compound  space group  case  functional  result
SrPd2InGa  P4/nmm  -  r2SCAN  mean Bader charge (Sr) 1.43 e; mean Bader charge (Pd) -0.91 e; mean Bader charge (In) 0.20 e; mean Bader charge (Ga) 0.21 e
MgAg9Ga2  P4/mmm  -  r2SCAN  interband ε2 (3 eV) 6.3; interband ε2 (5 eV) 3.8
K2TiTeO6  R3  -  r2SCAN  r2SCAN gap without the coupling 2.95 eV
PdPt$_2$Zn$_3$  P4/mmm  -  PBEsol + SOC  plasma energy 6.9 eV; root mean square Fermi speed 1.07 ×10⁶ m/s; states of both spins at Fermi level 0.22 per eV per atom; electron phonon coupling lambda 0.16; transport electron phonon coupling 0.16; phonon energy below which half of the transport coupling lies 12 meV
BeSiN$_2$  Pmc2$_1$  -  HSE06  complexity factor of the electrons in HSE06 2; electron mass in HSE06, in the lightest direction 0.34 mₑ; electron mass in HSE06, in the heaviest direction 0.58 mₑ; least vertical distance from the electrons' band to the next, near its edge, in HSE06 2.17 eV; assured complexity factor of the electrons in HSE06 2; assured density-of-states mass of the electrons in HSE06 0.74 mₑ
AgAu4  Immm  -  r2SCAN  permittivity at 633 nm (ε1) -12; permittivity at 633 nm (ε2) 1.8
MgAg$_7$  Fm$\bar{3}$m  -  r2SCAN  formation energy -0.05 eV per atom
La$_2$MnIr$_3$  R$\bar{3}$m  (01$\bar{1}$2) slab, terminated by MnIr over La and, on the other side, terminated by La over 2 Ir  r2SCAN  mean surface energy 1.39 J/m²; mean tensile surface stress averaged over directions 1.9 N/m
Sb$_4$SeTe$_5$  P2/m  -  HSE06+D3  volume 31.3 Å³ per atom
Pd$_2$SnBi  Pbcm  -  r2SCAN  formation energy -0.39 eV per atom
TiO$_2$(110) [P4$_2$/mnm]/RbLaO$_2$(10$\bar{1}$4) [R$\bar{3}$m] heterointerface  -  -  r²SCAN+rVV10 with HSE06 band edges  valence offset (film less substrate) -0.78 eV; conduction offset (film less substrate) -2.15 eV
B4N3P  Cm  -1.5% biaxial strain in the (001) plane  r2SCAN  longest distance from N to its first shell of neighbours 1.707 Å; strain normal to the (001) plane 0.590 %